Computed values

Within GGA-PBEsol, Zn<sub>2</sub>SnSiAs<sub>4</sub> (I-42m) (under 1 GPa) is found to have a V/N of 22.7 A^3/atom.

Within GGA-PBEsol, AlO (P41212) is found to have a V/N of 15.3 A^3/atom.